formula & symmetry & functional & conventional cell volume (9 atoms) [Å³] & volume per atom [Å³] \\
\hline
ZrReSi & P-62m & r2SCAN+D3(BJ)-ATM+SOC & 143.1 & 15.90 \\